Computed values

tetragonal BiOCl(001)/cubic CdSe(100) interface | r2SCAN+rVV10 with HSE06 band edges | valence offset (film less substrate) -2.68 eV | conduction offset (film less substrate) -0.710 eV
orthorhombic Y₂HfO₅ (Pnma), at 600 kelvin | r2SCAN | cubic forces at classical thermal displacements percent of harmonic 20 | four phonon percent of heat carrying phonons scattering 6 | tunnelling percent of conductivity 22